DFT results

Crystal & Symmetry & Case & Method & Remark & Result \\
\hline
(0 0 1) ZrMoO$_{5}$ surface & C2/c & terminated by a half layer of Zr over O & r2SCAN & - & direction-averaged surface stress (tensile positive) -0.1 N/m \\
VZnAl$_{2}$ & P4/mmm & - & r2SCAN & - & ρλ figure of merit along the worst transport axis 22.8 ×10⁻¹⁶ Ω m² \\
Sr$_{3}$TaAl$_{2}$O$_{9}$ & P$\bar{3}$m1 & Ge atom occupying an Al lattice site, 1 in 6 & PBEsol & - & average DOS within approximately ±0.4 eV of the Fermi level 0.305 states/eV per atom \\
Ac3Al2MoO9 & P-3m1 & - & r2SCAN+U & - & total magnetic moment per atom 0.00 μB per atom \\
Cu$_{2}$VTeS$_{3}$ & Cm & +0.75% biaxial strain in the (001) plane & vdW-DF-cx & - & atomic volume 21.8 A^3/atom \\
V12Rh3Ir & Pmmm & 193Ir Mössbauer spectrum & r2SCAN & - & Ir IS vs. Ir metal 2.44 mm/s \\
magnesium germanium diphosphide & R3m & - & AM05 & doubtful: it includes the strain energy of another functional's geometry & formation energy from the elements -0.10 eV per atom \\
In$_{6}$GaN$_{2}$As$_{5}$ & Cm & Cd atom occupying an In lattice site (site 2 of 6), 1 in 18 & r2SCAN & - & a 6.975 Å; lattice parameter b 4.027 Å; lattice parameter c 23.64 Å; mean dopant–neighbour distance over the 4 closest atoms 2.573 Å; volume change per atom -0.458 % \\
LaPd$_{2}$Au$_{3}$ & Imm2 & - & r2SCAN & - & average interband ε₂ between 800 and 2500 nm 28 \\
Ti2PtAl3 & P63/mmc & +3% biaxial strain in the (0001) plane, other dimensions held & PBEsol+SOC & doubtful & total magnetic moment per atom 0.20 μB per atom \\
Pr$_{3}$NiSn$_{7}$ & Amm2 & - & r2SCAN, for the best-conducting or the mean polarisation & - & E$_{pl}$ of the lowest plasmon mode (best-conducting or average polarization) 13.54 eV \\
copper(II) metaarsenite & P4$_{2}$/mbc & - & r2SCAN + SOC & - & orbital moment of Cu for c-axis magnetisation 0.026 μB; Cu orbital magnetic moment (spin quantization axis along a) 0.053 μB \\